{"compound": "RbBa₂₃Co₇O₃₆(NO₄)", "space_group": "#6", "method": "r2SCAN+U", "unit-cell volume (Z = 1) [Å³]": 1230, "volume per atom [Å³]": 17.08}
{"compound": "BiSbSe₃", "space_group": "#62", "method": "PET-OMat-S+D3(BJ) (machine-learned potential)", "conventional cell volume [Å³]": 536.5, "number of formula units Z": 4}
{"compound": "NbGa3", "space_group": "I4/mmm", "method": "r2SCAN+rVV10", "cell volume V [Å³]": 124.7, "number of formula units Z": 2}
{"compound": "SrAu₄Ag", "space_group": "#216", "method": "BLYP", "unit cell volume [Å³]": 548.2, "number of formula units Z": 4}
{"compound": "NaCuMgSnSe₄", "space_group": "#82", "method": "HSE", "cell volume V [Å³]": 431.5, "number of formula units Z": 2}
{"compound": "Ga3Al2As4Sb", "space_group": "Cm", "method": "GGA-PBEsol", "conventional cell volume [Å³]": 478.4, "number of atoms in the cell": 20, "volume per atom [Å³]": 23.92}
{"compound": "PbSi", "space_group": "I-4m2", "method": "PET-MAD-S 1.6 (machine-learned potential)", "volume of the conventional unit cell (4 atoms) [Å³]": 97.99}
{"compound": "Na2Ti2Sb2O", "space_group": "I4/mmm", "method": "r²SCAN", "cell volume (Z = 2) [Å³]": 286.0}
{"compound": "BaHfN₂", "space_group": "#160", "method": "PET-OMat-S (machine-learned potential)", "unit-cell volume (hexagonal axes, Z = 3) [Å³]": 242.3, "volume per atom [Å³]": 20.19}
{"compound": "Na₂ZnGeO₄", "space_group": "#20", "method": "SevenNet-0 (machine-learned potential)", "unit cell volume (Z = 4) [Å³]": 451.7}
{"compound": "AgZn₂InS₄", "space_group": "#121", "method": "TM", "unit cell volume (Z = 2) [Å³]": 346.9}
{"compound": "In3Ga2As5", "space_group": "R3m", "method": "PET-OMat-S (machine-learned potential)", "unit-cell volume (hexagonal axes) [Å³]": 820.9, "number of formula units Z": 3}
{"compound": "Sc5Ag4Sn", "space_group": "P4/mmm", "method": "PET-MAD-S 1.6 (machine-learned potential)", "volume of the conventional unit cell (10 atoms) [Å³]": 205.4, "volume per atom [Å³]": 20.54}
{"compound": "RbAgCl₂", "space_group": "#164", "method": "PW91", "volume of the conventional unit cell [Å³]": 113.2, "number of atoms in the cell": 4}
{"compound": "ScSi₂", "space_group": "#63", "method": "r2SCAN+SOC", "unit-cell volume (Z = 4) [Å³]": 201.8}
{"compound": "BaRhRuSn₂", "space_group": "#129", "method": "r²SCAN", "volume of the unit cell (10 atoms) [Å³]": 233.6}